{"formula": "Ca3Ga2O6", "sg": "I4/mmm", "xc": "the Bethe-Salpeter equation (on r2SCAN's bands, from G0W0's gap)", "calculated first bright exciton energy (based on the G0W0 gap) [eV]": 4.44}